{"compound": "Rb4PaO5", "space_group": "I4", "method": "r2SCAN", "main component Vzz of the EFG tensor at Rb [×10²¹ V/m²]": 7.13, "EFG asymmetry parameter η at the Rb site": 0.63, "magnitude of e²qQ/h at the Rb site [MHz]": 23.0, "highest Rb NQR frequency [MHz]": 12.3}
{"compound": "Mn2Sn(PO4)3", "space_group": "R-3c", "method": "r2SCAN+U", "main component Vzz of the EFG tensor at Mn [×10²¹ V/m²]": 3.98, "EFG asymmetry parameter η at the Mn site": 0.96, "magnitude of e²qQ/h at the Mn site [MHz]": 31.7, "highest Mn NQR frequency [MHz]": 8.45, "main component Vzz of the EFG tensor at Sn [×10²¹ V/m²]": -7.83, "EFG asymmetry parameter η at the Sn site": 0.88}
{"compound": "Ni2RhPdSi2", "space_group": "P4mm", "method": "r2SCAN", "main component Vzz of the EFG tensor at Pd [×10²¹ V/m²]": -5.45, "EFG asymmetry parameter η at the Pd site": 0.00, "magnitude of e²qQ/h at the Pd site [MHz]": 87.0, "highest Pd NQR frequency [MHz]": 26.1}
{"compound": "HfP2O6F2", "space_group": "P-3m1", "method": "r2SCAN+rVV10", "main component Vzz of the EFG tensor at O [×10²¹ V/m²]": 9.71, "EFG asymmetry parameter η at the O site": 0.15, "magnitude of e²qQ/h at the O site [MHz]": 6.01, "highest O NQR frequency [MHz]": 1.79, "main component Vzz of the EFG tensor at F [×10²¹ V/m²]": 17.1, "EFG asymmetry parameter η at the F site": 0.00}
{"compound": "PdPt3Cu2", "space_group": "Fddd", "method": "r2SCAN", "main component Vzz of the EFG tensor at Pd [×10²¹ V/m²]": 1.50, "magnitude of e²qQ/h at the Pd site [MHz]": 24.0, "highest Pd NQR frequency [MHz]": 6.54, "main component Vzz of the EFG tensor at Cu [×10²¹ V/m²]": -0.85, "EFG asymmetry parameter η at the Cu site": 0.89}
{"compound": "Sc2MgCrC", "space_group": "P4/mmm", "method": "r2SCAN", "main component Vzz of the EFG tensor at Sc [×10²¹ V/m²]": -6.70, "EFG asymmetry parameter η at the Sc site": 0.24, "magnitude of e²qQ/h at the Sc site [MHz]": 35.7, "highest Sc NQR frequency [MHz]": 7.60, "main component Vzz of the EFG tensor at Mg [×10²¹ V/m²]": -0.27, "EFG asymmetry parameter η at the Mg site": 0.00}
{"compound": "MgCdS2", "space_group": "I-42d", "method": "r2SCAN", "main component Vzz of the EFG tensor at S [×10²¹ V/m²]": -3.43, "EFG asymmetry parameter η at the S site": 0.80, "magnitude of e²qQ/h at the S site [MHz]": 5.76, "highest S NQR frequency [MHz]": 3.18}
{"compound": "Cs2PbMnCl6", "space_group": "Fm-3m", "method": "r2SCAN+U+rVV10", "main component Vzz of the EFG tensor at Cs [×10²¹ V/m²]": 0.00, "main component Vzz of the EFG tensor at Pb [×10²¹ V/m²]": -0.20, "EFG asymmetry parameter η at the Pb site": 0.00, "main component Vzz of the EFG tensor at Mn [×10²¹ V/m²]": 0.00, "main component Vzz of the EFG tensor at Cl [×10²¹ V/m²]": 8.82, "EFG asymmetry parameter η at the Cl site": 0.00}
{"compound": "FePt9Sn2", "space_group": "P4/mmm", "method": "r2SCAN", "main component Vzz of the EFG tensor at Fe [×10²¹ V/m²]": -0.58, "main component Vzz of the EFG tensor at Sn [×10²¹ V/m²]": 1.55, "EFG asymmetry parameter η at the Sn site": 0.01}
{"compound": "La2HfO5", "space_group": "Pnma", "method": "r2SCAN", "main component Vzz of the EFG tensor at Hf [×10²¹ V/m²]": -20.5, "EFG asymmetry parameter η at the Hf site": 0.79, "magnitude of e²qQ/h at the Hf site [MHz]": 1667, "highest Hf NQR frequency [MHz]": 333}
{"compound": "Y2Co2SnC", "space_group": "Immm", "method": "r2SCAN", "main component Vzz of the EFG tensor at Sn [×10²¹ V/m²]": -20.0, "EFG asymmetry parameter η at the Sn site": 0.45, "main component Vzz of the EFG tensor at C [×10²¹ V/m²]": -3.75, "EFG asymmetry parameter η at the C site": 0.06}
{"compound": "Sr2FeScAsO3", "space_group": "P4/nmm", "method": "r2SCAN", "main component Vzz of the EFG tensor at As [×10²¹ V/m²]": -1.75, "EFG asymmetry parameter η at the As site": 0.64, "magnitude of e²qQ/h at the As site [MHz]": 13.2, "highest As NQR frequency [MHz]": 7.03}